Crystal	Symmetry	System	Theory	Result
BaSrCa2Sb2O	I4mm	at 600 K	r2SCAN+rVV10	50% thermal conductivity accumulation frequency 46 1/cm; 90% thermal conductivity accumulation frequency 159 1/cm
La3Y2Ga3O12	Ia-3d	at 300 K	DFT-r2SCAN	50% thermal conductivity accumulation frequency 43 1/cm; 90% thermal conductivity accumulation frequency 128 1/cm
Sn5O6	P21/c	at 600 K	r2SCAN+rVV10	50% thermal conductivity accumulation frequency 40 1/cm; 90% thermal conductivity accumulation frequency 157 1/cm
Mn6SbO12	R-3	at 300 K	r2SCAN+U	50% thermal conductivity accumulation frequency 63 1/cm; 90% thermal conductivity accumulation frequency 194 1/cm
potassium nonahydridorhenate(VII)	P-62m	at 300 K	DFT-r2SCAN	50% thermal conductivity accumulation frequency 31 1/cm; 90% thermal conductivity accumulation frequency 66 1/cm
calcium hexaborate	P21/c	at 300 K	DFT-r2SCAN	50% thermal conductivity accumulation frequency 62 1/cm; 90% thermal conductivity accumulation frequency 536 1/cm
Bi2NiO6	Pnnm	at 600 K	r2SCAN+U	50% thermal conductivity accumulation frequency 61 1/cm; 90% thermal conductivity accumulation frequency 115 1/cm
SrRu2O6	P63/mcm	at 300 K	DFT-r2SCAN	50% thermal conductivity accumulation frequency 66 1/cm; 90% thermal conductivity accumulation frequency 196 1/cm
calcium titanium phosphate	R-3	at 300 K	DFT-r2SCAN	50% thermal conductivity accumulation frequency 86 1/cm
MgIn2SnAs4	I-42m	at 600 K	r2SCAN+rVV10	50% thermal conductivity accumulation frequency 32 1/cm; 90% thermal conductivity accumulation frequency 78 1/cm
Ba2YScS5	Cmc21	at 600 K	r2SCAN+rVV10	50% thermal conductivity accumulation frequency 41 1/cm; 90% thermal conductivity accumulation frequency 199 1/cm
Pb2UTeO8	P21/c	at 300 K	DFT-r2SCAN	50% thermal conductivity accumulation frequency 41 1/cm; 90% thermal conductivity accumulation frequency 233 1/cm